Compound & Space group & Method & Result \\
\hline
orthorhombic Zr$_2$Co$_3$Ni$_4$ & Fmmm, #69 & DFT-r2SCAN & unit cell volume 461.5 Å³; number of formula units Z 4 \\
monoclinic V$_5$Te$_8$ & C2/m, #12 & DFT-r2SCAN & unit cell volume (26 atoms) 660.4 Å³; volume per atom 25.40 Å³ \\
rhombohedral TiMoCN & R3m, #160 & PET-OMat-S (machine-learned potential) & conventional cell volume (hexagonal axes) 121.0 Å³; number of atoms in the cell 12 \\
tetragonal TlBi$_2$O$_4$Cl & P4/mmm, #123 & DFT-HSE06 & unit-cell volume 133.8 Å³; number of atoms in the cell 8; volume per atom 16.72 Å³ \\